Calculated properties

Within HSE06, a (-112) slab of ordered GeSe<sub>0.25</sub>S<sub>0.75</sub> (P-1, no. 2) (terminated by 2 S over Se, from the bulk band edges) is found to have a conduction band minimum below the vacuum level of 3.92 eV.
Within r2SCAN, a (1-10) slab of B<sub>9</sub>Rb<sub>4</sub>S<sub>9</sub> (P-1, no. 2) (terminated by S over Rb, from the bulk band edges) is found to have a conduction band minimum below the vacuum level of 1.77 eV.
Within r2SCAN, a (110) slab of half-Heusler GaLiSi (d<sub>slab</sub> = 4.1 Å) is found to have a conduction band minimum below the vacuum level of 3.33 eV.
A 2D form of ordered GaSe<sub>0.5</sub>S<sub>0.5</sub> (Pmn2<sub>1</sub>, no. 31) (2-layer slab) was studied in r2SCAN+D3(BJ), where its conduction band minimum below the vacuum level equals 3.70 eV.
A (001) slab of Be<sub>4</sub>CdTe<sub>5</sub> (I-4m2, no. 119) (terminated by half a layer of Cd over Te, from the bulk band edges) was studied in HSE06, where its conduction band minimum below the vacuum level equals 1.81 eV.
A (110) slab of CrGaNbO<sub>6</sub> (P4<sub>2</sub>nm, no. 102) (terminated by 3 O over Ga<sub>2</sub>Cr<sub>2</sub>Nb<sub>2</sub>O<sub>6</sub>, from the bulk band edges) was studied in r2SCAN, where its conduction band minimum below the vacuum level equals 6.15 eV.
A (010) slab of Ba<sub>2</sub>MoNdO<sub>6</sub> (P-1, no. 2) (terminated by half a layer of Nd over BaO<sub>2</sub>, from the bulk band edges) was studied in r2SCAN+U (remark: The ionisation energy lies outside the usual range, so it may be wrong; 4f levels left out), where its conduction band minimum below the vacuum level equals 0.77 eV.
Within HSEsol, a (110) slab of BeCdSe<sub>2</sub> (I-42d, no. 122) (d<sub>slab</sub> = 8.0 Å) is found to have a conduction band minimum below the vacuum level of 3.43 eV.
A (110) slab of F<sub>6</sub>MoSc (Fm-3m, no. 225) (terminated by half a layer of F over ScMoF<sub>2</sub>, from the bulk band edges) was studied in r2SCAN+U, where its conduction band minimum below the vacuum level equals 3.98 eV.
A (110) slab of olivine-type S<sub>4</sub>Tm<sub>2</sub>Zn (terminated by 2 S over ZnS<sub>2</sub>, from the bulk band edges) was studied in r2SCAN (remark: 4f levels left out), where its conduction band minimum below the vacuum level equals 3.95 eV.
A (100) slab of AlGa<sub>3</sub>N<sub>6</sub>Sc<sub>2</sub> (C2/m, no. 12) (d<sub>slab</sub> = 4.5 Å) was studied in PBEsol, where its conduction band minimum below the vacuum level equals 3.04 eV.
A (101) slab of BiCuLa<sub>2</sub>S<sub>5</sub> (Pnma, no. 62) (terminated by LaS over Bi, from the bulk band edges) was studied in r2SCAN, where its conduction band minimum below the vacuum level equals 3.94 eV.
A (010) slab of columbite CoNb<sub>2</sub>O<sub>6</sub> (terminated by 6 O over Co, from the bulk band edges) was studied in HSE06, where its conduction band minimum below the vacuum level equals 4.32 eV.
Within optPBE-vdW, a (010) slab of Nb<sub>2</sub>Te<sub>3</sub> (P2<sub>1</sub>/m, no. 11) (d<sub>slab</sub> = 5.4 Å) is found to have a conduction band minimum below the vacuum level of 4.70 eV.
Within r2SCAN+rVV10, a (001) slab of ordered AgGaTe<sub>0.5</sub>Se<sub>1.5</sub> (C2, no. 5) (terminated by Se over Ga, from the bulk band edges) is found to have a conduction band minimum below the vacuum level of 4.81 eV.
Within r2SCAN, the (001) surface of Y2Zr8O19 (P-4m2) (ending in O over Y, from the bulk band edges) is found to have a conduction band minimum below the vacuum level of 5.09 eV.
Within HSE06, a (111) slab of AgCa<sub>5</sub>O<sub>6</sub> (C2/m, no. 12) (terminated by Ca<sub>2</sub>O<sub>2</sub> over CaAgO<sub>2</sub>, from the bulk band edges) is found to have a conduction band minimum below the vacuum level of 2.62 eV.
The (11-20) surface of Al5As3Sb2 (R3m) (8.3 Å film) was studied in PBEsol, where its conduction band minimum below the vacuum level equals 4.31 eV.
Within HSE06, a (101) slab of Ba<sub>3</sub>GeO (I4/mcm, no. 140) (terminated by half a layer of BaGe over Ba, from the bulk band edges) is found to have a conduction band minimum below the vacuum level of 1.73 eV.
A (001) slab of scheelite-type BaMoO<sub>4</sub> (terminated by 2 O over BaMo, from the bulk band edges) was studied in r2SCAN, where its conduction band minimum below the vacuum level equals 2.78 eV.
A (001) slab of Mg<sub>3</sub>O<sub>8</sub>Ta<sub>2</sub> (C2/c, no. 15) (terminated by Mg over O, from the bulk band edges) was studied in r2SCAN, where its conduction band minimum below the vacuum level equals 2.64 eV.
Within r2SCAN+rVV10, the (100) surface of TiSe3 (P21/m) (ending in Se over Se and Ti, from the bulk band edges) is found to have a conduction band minimum below the vacuum level of 4.62 eV.
A (100) slab of La<sub>2</sub>O<sub>5</sub>Sn (Pnma, no. 62) (terminated by 2 O over LaSnO, from the bulk band edges) was studied in HSE06, where its conduction band minimum below the vacuum level equals 1.48 eV.
A (210) slab of ordered Ba<sub>0.25</sub>Sr<sub>0.75</sub>O (Pm-3m, no. 221) (terminated by BaO (out of BaSrO<sub>2</sub>) over Sr<sub>2</sub>O<sub>2</sub>, from the bulk band edges) was studied in r2SCAN, where its conduction band minimum below the vacuum level equals -0.08 eV.